Simulation summary

Calculations on MnMoN2 (P63/mmc) with PBE (remark: other calculations of this phase find no net moment) yield a magnetic moment per formula unit of 2.32 μB.
Calculations on orthorhombic RbPt2 (Cmmm) with r2SCAN yield a total spin moment of 0.00 μB per formula unit.
Calculations on monoclinic CsAuSe3 (C2/c) with r2SCAN+rVV10 yield a magnetic moment per formula unit of 0.00 μB.
With r2SCAN, we obtain for Ag3GeO4 (C2) a net moment of 1.00 μB/formula unit.
With r2SCAN, we obtain for monoclinic KNaVO3 (C2/c) a magnetic moment of 1.00 μB per formula unit.
With PBEsol, we obtain for trigonal Ti10Cd2PbB16 (P3m1) a magnetic moment of 0.00 μB per formula unit.
Calculations on cubic LaV2Al20 (Fd-3m) with HSEsol yield a net moment per formula unit of 0.00 μB.
Calculations on tetragonal In3AlN4 (I-42m) with r2SCAN yield a net magnetic moment of 0.00 μB per formula unit.